Simulation summary

## cubic TbSb (Fm-3m)
r2SCAN+rVV10 results
remark: 4f levels left out
energy above hull (E_hull): 0.0 meV atom⁻¹
density of states at the Fermi energy: 0.12 per eV per atom
band-structure Sommerfeld coefficient γ_band: 0.54 mJ/(mol K²)
density ρ: 7.88 g cm⁻³
formation energy per atom including spin-orbit coupling: -1.410 eV atom⁻¹

## rhombohedral LaAg8Te6 (R-3)
r2SCAN+rVV10 results
energy above hull (E_hull): 44 meV atom⁻¹
cohesive energy Ec: 3.32 eV atom⁻¹
density of states at the Fermi energy: 0.35 per eV per atom
band-structure Sommerfeld coefficient γ_band: 12.4 mJ/(mol K²)
density ρ: 7.47 g cm⁻³
formation energy per atom including spin-orbit coupling: -0.347 eV atom⁻¹